{"compound": "ordered ZnTe0.75Se0.25", "space_group": "#215", "system": "Se-on-Zn antisite", "method": "r2SCAN+rVV10 with HSE06 band edges", "ZPL position for hole capture by a center of charge -2 [eV]": 1.32, "dFC (hole capture, initial charge state -2) [eV]": 0.62, "mean phonon energy ħω for hole capture at q = -2 [meV]": 9, "HR factor S, lower limit (h⁺ capture, charge state -2)": 70.7, "classical NMP hole-capture barrier (initial charge state -2) [eV]": 0.20, "PL peak position for radiative hole capture by the -2 charge state [eV]": 0.71}
{"compound": "C28H26N4O6", "space_group": "#2", "method": "r2SCAN+rVV10", "me* [m0]": 4.10}
{"compound": "Pd9AuTe2", "space_group": "#123", "method": "r²SCAN", "average net Bader charge per Pd atom [e]": -0.07, "average net Bader charge per Au atom [e]": -0.21, "average net Bader charge per Te atom [e]": 0.41}
{"compound": "LiCrB2O5(OH)", "space_group": "Cc", "method": "r2SCAN+U", "maximum local magnetic moment [μB]": 1.73, "magnetic polarization J [T]": 0.28, "energy change from FM to the most stable non-FM ordering [meV per magnetic atom]": 4}
{"compound": "orthorhombic TiSi(001) on top of scheelite CaWO4(112)", "method": "r2SCAN+rVV10", "remark": "this method failed a lab check: work of separation", "work of separation [J m-2]": 1.26}
{"compound": "NiCu4Zn3", "space_group": "#71", "method": "r²SCAN", "enthalpy of formation [eV atom⁻¹]": -0.1}
{"compound": "VFeNi6", "space_group": "#123", "method": "r²SCAN", "vanadium 3d occupation number per atom": 3.9, "vanadium 3d band centre (filled states only, Fermi level at zero) [eV]": -2.98, "iron 3d occupation number per atom": 6.5, "iron 3d band centre (filled states only, Fermi level at zero) [eV]": -4.01, "nickel 3d occupation number per atom": 8.8, "nickel 3d band centre (filled states only, Fermi level at zero) [eV]": -2.47}
{"compound": "MgCdHg2S4", "space_group": "#25", "method": "r²SCAN", "harmonic mean of the directional hole effective masses [m0]": 0.322, "shear modulus (VRH average) [GPa]": 16.62, "isotropic Young's modulus in the Voigt–Reuss–Hill (VRH) scheme [GPa]": 45.60, "Poisson's ratio νH in the Hill approximation": 0.372, "longitudinal wave velocity of the polycrystalline aggregate [km/s]": 3.842}
{"compound": "orthorhombic calcium zirconate", "space_group": "#62", "system": "electrons", "method": "r2SCAN+SOC", "thermoelectric power at 600 K and a carrier density of 1e+18 cm⁻³ [μV/K]": -651, "thermoelectric power at 600 K and a carrier density of 1e+19 cm⁻³ [μV/K]": -455, "thermoelectric power at 600 K and a carrier density of 1e+20 cm⁻³ [μV/K]": -274, "thermoelectric power at 600 K and a carrier density of 1e+21 cm⁻³ [μV/K]": -143}
{"compound": "InVSe2", "space_group": "Cm", "method": "HSE06", "calculated direct band gap [eV]": 0.55}
{"compound": "Pu3Cl3F5", "space_group": "#189", "method": "r2SCAN+U", "μ_Pu [μB]": 4.71}
{"compound": "Sr6InRu2O12", "space_group": "C2/m", "method": "r²SCAN", "enthalpy of formation [eV atom⁻¹]": -2.4}
{"compound": "TiCrAs2", "space_group": "#164", "method": "Meep, on r2SCAN", "WGP extinction ratio at 365 nm [dB]": 29.6, "wire-grid transmittance T at λ = 365 nm [%]": 65}
{"compound": "ZrAgAl", "space_group": "Cmcm", "method": "r²SCAN", "absorption cross section per particle volume (C_abs/V) for a small sphere immersed in water, 400 to 700 nm [μm²/μm³]": 14, "absorption cross section per particle volume (C_abs/V) for a small sphere immersed in water, 700 to 1350 nm [μm²/μm³]": 3.9}
{"compound": "BeSb2F12", "space_group": "P1", "method": "r2SCAN+rVV10 shifted to the HSE06 gap", "long-wavelength limit of the optical refractive index n∞": 1.47, "optical permittivity ε_opt": 2.15, "real refractive index (589 nm)": 1.47, "long-wavelength refractive-index anisotropy": 0.010, "birefringence (λ = 589 nm)": 0.010, "Abbe's number": 81}
{"compound": "SrLa2", "space_group": "#164", "method": "r²SCAN", "magnetic moment per atom [Bohr magnetons per atom]": 0.0}